According to DFT (r2SCAN), TbGa [No. 63] has a μ_net without 4f moments of 0.25 μB per formula unit, a magnetization excluding 4f moments of 0.062 T and a P(EF) in % without 4f magnetic moments of 36.
According to DFT (r2SCAN), Sm-type Ho has a μ_net without 4f moments of 0.00 μB per formula unit.
At the r²SCAN+U level, Ra2DyCu2CoO7 [No. 47] shows a μ_net without 4f moments of 0.00 μB per formula unit.
According to r²SCAN+U, Ba2SmCu3O6 [P4/mmm] has a μ_net without 4f moments of 0.00 μB per formula unit.
According to DFT (r2SCAN), TmFe2Si2 [No. 139] has a μ_net without 4f moments of 4.97 μB per formula unit, a magnetization excluding 4f moments of 0.76 T and a P(EF) in % without 4f magnetic moments of 7.